Calculated properties

Crystal	Space group	Method	Reflectance trough wavelength [nm]	Reflectivity at the dip [%]
orthorhombic Fe2Co3Zn	Cmmm, No. 65	r²SCAN	480	53
Mg2MnNi2	Immm	r²SCAN	460	50
Zr2InSb2	P4/mbm	r²SCAN	530	45
tetragonal Ta3Nb4In	P4/mmm, No. 123	r²SCAN	460	46
monoclinic Cu2Zn5	C2/c, No. 15	r²SCAN	620	43
tetragonal YZr2Zn	P4mm, No. 99	r²SCAN	500	47
B20 PtGa	-	r²SCAN	620	45
hexagonal CaPdIn	P-62m, No. 189	r²SCAN	450	42
tetragonal Sc2Mg8Ag	P4/mmm, No. 123	r²SCAN	580	57
AgAl7	Fmmm	r²SCAN	670	81
trigonal La3ZnAl2	P-3m1, No. 164	r²SCAN	620	56
orthorhombic Er2ReC2	Pnma, No. 62	r²SCAN	480	40
trigonal Zr2Ni3AgAl2	P3m1, No. 156	r²SCAN	700	40
hexagonal ordered Sc2Ga0.5Al0.5N	P-6m2, No. 187	r²SCAN	630	45
tetragonal Sc2Mg2CuAuZn2	P-4m2, No. 115	r²SCAN	460	33
hexagonal HfZn5	P-62m, No. 189	r²SCAN	410	47
Ba5LaO6	C2/m	r²SCAN	710	1
cubic Zr2TiNb	Fm-3m, No. 225	r²SCAN	480	42
tetragonal YMg4In2	P42/mnm, No. 136	r²SCAN	460	59
SrCu2Ge2	P4/nmm	r²SCAN	440	24
cubic MgZrAgZn	F-43m, No. 216	r²SCAN	560	49
tetragonal CaRuSb	P4/nmm, No. 129	r²SCAN	620	37
Ce2SnH2	I4/mmm	r²SCAN	630	45
rhombohedral Sc4Ir2Ag	R-3m, No. 166	r²SCAN	440	39